We ran DFT (PBEsol) on CuV3O8 (space group C2/m) and found that its unit cell volume (24 atoms) is 301.0 Å³.
We ran Stillinger-Weber (force field) on sphalerite (ZnS) and found that its unit cell volume (8 atoms) is 158.0 Å³.